{"compound": "CaMnTi(PO4)3", "space_group": "Cc", "method": "r²SCAN+U", "calculated least direct gap [eV]": 0.97}
{"compound": "PaC", "space_group": "Fm-3m", "method": "r2SCAN meta-GGA", "electrons per atom (filled shells, Pa 6d)": 2.7, "electrons per atom (filled shells, Pa 5f)": 1.4, "band centre from the Fermi level (filled shells, Pa 5f) [eV]": -1.45, "electrons per atom (filled shells, C 2p)": 2.9, "band centre from the Fermi level (filled shells, C 2p) [eV]": -2.23}
{"compound": "tetragonal Mg3Pd12Sb", "space_group": "P4/mmm, tetragonal", "method": "r2SCAN meta-GGA", "interband ε2 (0.5 eV)": 103, "interband ε2 (0.75 eV)": 60, "interband ε2 (1 eV)": 45, "interband ε2 (1.25 eV)": 33, "interband ε2 (1.5 eV)": 26, "interband ε2 (2 eV)": 21}
{"compound": "monoclinic strontium carbide", "method": "r2SCAN meta-GGA", "electron mass (at 33° from the normal to the ab plane) [m_e]": 0.38, "electron mass (along b) [m_e]": 0.39, "electron mass (at 33° from a) [m_e]": 1.6}
{"compound": "CsGaH2", "space_group": "Pnma", "method": "r2SCAN meta-GGA", "bulk over shear modulus": 1.52, "longitudinal sound speed [km/s]": 2.80, "transverse sound speed [km/s]": 1.66, "mean sound speed [km/s]": 1.84, "Debye temperature [K]": 194, "minimum lattice thermal conductivity [W/(m K)]": 0.43}
{"compound": "rhombohedral Rb4LaCe3S8", "space_group": "R-3m, rhombohedral", "method": "r²SCAN+rVV10", "mean Bader charge (Rb) [e]": 0.80, "mean Bader charge (La) [e]": 1.92, "mean Bader charge (Ce) [e]": 1.89, "mean Bader charge (S) [e]": -1.35}
{"compound": "Y3Sc2Al3O12", "space_group": "Ia-3d", "system": "neutral Y-on-Sc antisite, 80-atom cell", "method": "DD-PBE0", "calculated widest gap near the Fermi level [eV]": 7.030, "calculated gap between filled and empty levels [eV]": 7.030, "observed": "undoped Y3Sc2Al3O12 (garnet, Ia-3d): band gap 6.0 eV (298 K)"}
{"compound": "monoclinic AlPtPd2", "space_group": "C2/m, monoclinic", "method": "HISS", "density of states within about 0.4 eV of the Fermi level [states/eV per atom]": 0.479}
{"compound": "SrAu2O4", "space_group": "I41/a", "method": "r²SCAN + SOC", "undoped Seebeck coefficient with scattering by density of states (900 K) [μV/K]": -586}
{"compound": "orthorhombic nickel orthovanadate", "space_group": "Cmce, orthorhombic", "method": "DFT (PBE)", "elastic constant C33 [GPa]": 216, "elastic constant C44 [GPa]": 59.2, "elastic constant C66 [GPa]": 59.0}
{"compound": "ruarsite (RuAsS)", "space_group": "P21/c", "method": "r2SCAN meta-GGA", "distance to the next valence band [eV]": 0.00}
{"compound": "K2Mg(CO3)2", "space_group": "R-3m", "method": "optB88-vdW", "isotropic shear modulus [GPa]": 27.0, "isotropic Young's modulus [GPa]": 71.1, "isotropic Poisson's ratio": 0.317, "elastic constant C11 [GPa]": 177, "elastic constant C12 [GPa]": 55.8, "elastic constant C13 [GPa]": 32.2}